DFT results

r2SCAN meta-GGA gives strontium palladium arsenide (Sr3Pd4As4) [Pmmm] a volume of 21.7 Å³ per atom.

r2SCAN meta-GGA predicts that O4PdTe [Pbcn] has a distance to the next valence band of its spin of 0.00 eV.

r2SCAN meta-GGA gives LaNbRu intermetallic [P4/nmm] a shear modulus of 22.0 GPa, a Young's modulus of 61.3 GPa, a Poisson ratio of 0.39, a density of 7.97 g/cm³, a hydrostatic bulk modulus of 90.6 GPa and a universal anisotropy index of 1.2.

r2SCAN meta-GGA gives EuAg4In8 [I4/mmm] a colour CIELAB (L*) of 89, a colour CIELAB (a*) of 1, a colour CIELAB (b*) of 0.00 and a colour CIELAB (C*) of 1.

r2SCAN meta-GGA gives Hf4In2CN [P-3m1] a permittivity at 633 nm (ε1) of 3.8 and a permittivity at 633 nm (ε2) of 19.

Measurements on O10P4 (amorphous) find an optical gap of 8.6 eV (UV absorption edge). HSE06 hybrid DFT gives hexagonal O10P4 a computed band gap of 7.71 eV.

r2SCAN meta-GGA gives NiAu2Ga2 intermetallic [P2_1/m] an interband ε2 (0.5 eV) of 83, an interband ε2 (0.75 eV) of 67, an interband ε2 (1 eV) of 39, an interband ε2 (1.25 eV) of 33, an interband ε2 (1.5 eV) of 28 and an interband ε2 (2 eV) of 21.

r2SCAN meta-GGA gives Cs4Ge10La7Se14Th5 [P3m1] a net magnetic moment of 0.00 μB per atom.

r2SCAN meta-GGA predicts that nickel germanide (NiGe3) [P-3m1] has a density of 6.31 g/cm³, an energy above competing phases of 63 meV/atom, a cohesive energy of 4.14 eV/atom and a states at Fermi level of 0.20 per eV per atom.

r2SCAN meta-GGA predicts that BaIr2In2 intermetallic [I4/mmm] has a reflectance (450 nm) of 55 %, a reflectance (550 nm) of 55 %, a reflectance (633 nm) of 55 % and a reflectance (650 nm) of 55 %.

r2SCAN+rVV10 gives CmAt3 [R-3] a mean Bader charge (Cm) of 1.69 e and a mean Bader charge (At) of -0.56 e.

r2SCAN + SOC gives holes in chalcopyrite InGaP2 [I-42d] a Seebeck coefficient at 300 K (doping 1e+18 per cm³) of 512 μV/K, a Seebeck coefficient at 300 K (doping 1e+19 per cm³) of 319 μV/K, a Seebeck coefficient at 300 K (doping 1e+20 per cm³) of 154 μV/K and a Seebeck coefficient at 300 K (doping 1e+21 per cm³) of 45 μV/K.

r2SCAN meta-GGA gives Pd12Sn3Si [P4/mmm] a mean Bader basin volume (Pd) of 15.8 Å³, a mean Bader basin volume (Sn) of 15.5 Å³ and a mean Bader basin volume (Si) of 12.5 Å³.

r2SCAN+U gives a random substitutional alloy of GdTi0.25Cr0.75O3 [Pnma] a mean sizes of spin moments in atomic spheres (Gd) of 6.85 μB, a mean sizes of spin moments in atomic spheres (Cr) of 2.38 μB and a mean sizes of spin moments in atomic spheres (Ti) of 0.63 μB.

r2SCAN+rVV10 gives the (10-14) surface of SnGeTe2 [R-3m] (ending in SnGeTe2 over SnGeTe2) a tensile surface stress averaged over directions of -0.6 N/m.

r2SCAN meta-GGA predicts that V2NiGa intermetallic [P4/mmm] has a states at the Fermi level per eV per atom of its element (V 3d) of 1.17, a states at the Fermi level per eV per atom of its element (Ni 3d) of 0.88, a states at the Fermi level per eV per atom of its element (Ga 4s) of 0.015 and a states at the Fermi level per eV per atom of its element (Ga 4p) of 0.19.

r2SCAN+rVV10 gives Cu2MgSSiTe3 [Cm] (at 600 K) a frequency below which heat is carried (50%) of 30 cm-1 and a frequency below which heat is carried (90%) of 68 cm-1.

r2SCAN meta-GGA predicts that Zn2PN3 [Cmc21] has a switching barrier upper bound of 220 meV/atom, a polar well depth upper bound of 220 meV/atom, an ideal switching field upper bound of 55.4 MV/cm and a non-polar reference's energy above the crystal of 220 meV/atom.

r2SCAN meta-GGA predicts that La4Zn intermetallic [I4/mmm] has a mean Bader charge (La) of 0.33 e and a mean Bader charge (Zn) of -1.31 e.

r2SCAN meta-GGA predicts that Pd5Au5Al2 intermetallic [C2/m] has a mean interband ε2 from 800 to 2500 nm of 31.

r2SCAN+rVV10 gives francium hydride (FrH) [Pm-3m] an energy above hull of 10 meV/atom, a density of 6.35 g/cm³ and a formation energy with spin-orbit coupling of -0.219 eV/atom.

r2SCAN meta-GGA gives MgPtZn4 intermetallic [F-43m] a mean Bader basin volume (Mg) of 5.7 Å³, a mean Bader basin volume (Pt) of 25.1 Å³ and a mean Bader basin volume (Zn) of 13.7 Å³.

r2SCAN meta-GGA predicts that Ga2GeLi2S6 [Fdd2] has a vibrational free energy (50 K) of 42 meV/atom, a vibrational free energy (100 K) of 39 meV/atom, a vibrational free energy (200 K) of 23 meV/atom, a vibrational free energy (298 K) of -1 meV/atom, a vibrational free energy (600 K) of -118 meV/atom and a vibrational free energy (1000 K) of -332 meV/atom.

r2SCAN with HSE06 band edges predicts that a substitutional nickel impurity at the cobalt site in 2H-AgCoO2 [P6_3/mmc] has an emission width at 300 K (electron capture at charge +1) of 0.31 eV.